[r²SCAN] Pd5ZnP in P4/mmm: 1D u_rms(Pd) at 0 K = 0.037 Å, 1D u_rms(Zn) at 0 K = 0.047 Å, 1D u_rms(P) at 0 K = 0.047 Å
[r²SCAN] Sr3Ga3Ge2TaO14 in P321, #150: 1D u_rms(Sr) at 0 K = 0.041 Å, 1D u_rms(Ga) at 0 K = 0.038 Å, 1D u_rms(Ge) at 0 K = 0.036 Å, 1D u_rms(Ta) at 0 K = 0.029 Å, 1D u_rms(O) at 0 K = 0.059 Å
[r²SCAN+rVV10] SnMgCu2Te4 in P-42m, #111: 1D u_rms(Cu) at 0 K = 0.054 Å, 1D u_rms(Mg) at 0 K = 0.062 Å, 1D u_rms(Sn) at 0 K = 0.041 Å, 1D u_rms(Te) at 0 K = 0.041 Å
[r²SCAN] antiferroelectric lead magnesium tungstate: 1D u_rms(Pb) at 0 K = 0.037 Å, 1D u_rms(Mg) at 0 K = 0.051 Å, 1D u_rms(W) at 0 K = 0.028 Å, 1D u_rms(O) at 0 K = 0.060 Å
[r²SCAN] BaB12H12 in P31c: 1D u_rms(Ba) at 0 K = 0.043 Å, 1D u_rms(B) at 0 K = 0.064 Å, 1D u_rms(H) at 0 K = 0.136 Å
[r²SCAN] CuGe2P3 in Cc, #9: 1D u_rms(Cu) at 0 K = 0.045 Å, 1D u_rms(Ge) at 0 K = 0.040 Å, 1D u_rms(P) at 0 K = 0.047 Å
[r²SCAN] Pu2K2O7 in C2/c, #15: 1D u_rms(K) at 0 K = 0.064 Å, 1D u_rms(Pu) at 0 K = 0.027 Å, 1D u_rms(O) at 0 K = 0.065 Å
[r²SCAN] La4NS3Cl3 in P63mc, #186: 1D u_rms(La) at 0 K = 0.038 Å, 1D u_rms(N) at 0 K = 0.057 Å, 1D u_rms(S) at 0 K = 0.055 Å, 1D u_rms(Cl) at 0 K = 0.062 Å
[r²SCAN] NaHF2 in Pnnm: 1D u_rms(Na) at 0 K = 0.068 Å, 1D u_rms(H) at 0 K = 0.126 Å, 1D u_rms(F) at 0 K = 0.073 Å
[r²SCAN] Al4ZrC4 in P-3m1, #164: 1D u_rms(Zr) at 0 K = 0.032 Å, 1D u_rms(Al) at 0 K = 0.045 Å, 1D u_rms(C) at 0 K = 0.052 Å
[r²SCAN] CrIr3 in Pm-3m: 1D u_rms(Cr) at 0 K = 0.038 Å, 1D u_rms(Ir) at 0 K = 0.025 Å
[r²SCAN] BaSm2PdO5 in P4/mbm: 1D u_rms(Ba) at 0 K = 0.038 Å, 1D u_rms(Sm) at 0 K = 0.031 Å, 1D u_rms(Pd) at 0 K = 0.031 Å, 1D u_rms(O) at 0 K = 0.060 Å
[r²SCAN] Ba3Si6O9N4 in P3, #143: 1D u_rms(Ba) at 0 K = 0.038 Å, 1D u_rms(Si) at 0 K = 0.040 Å, 1D u_rms(O) at 0 K = 0.059 Å, 1D u_rms(N) at 0 K = 0.052 Å
[r²SCAN] CaCuGe2O6 in P21/c: 1D u_rms(Ca) at 0 K = 0.050 Å, 1D u_rms(Cu) at 0 K = 0.041 Å, 1D u_rms(Ge) at 0 K = 0.035 Å, 1D u_rms(O) at 0 K = 0.057 Å
[r²SCAN+U] CoLi6O4 in P42/nmc, #137: 1D u_rms(Li) at 0 K = 0.079 Å, 1D u_rms(Co) at 0 K = 0.042 Å, 1D u_rms(O) at 0 K = 0.056 Å
[r²SCAN] SrFe4Sb12 in Im-3: 1D u_rms(Sr) at 0 K = 0.047 Å, 1D u_rms(Fe) at 0 K = 0.039 Å, 1D u_rms(Sb) at 0 K = 0.036 Å